Task: estimate the r2SCAN result for Pd$_3$ScS$_4$ (No. 223).
Answer: cell volume (Z = 2) 286.7 Å³ and volume per atom 17.92 Å³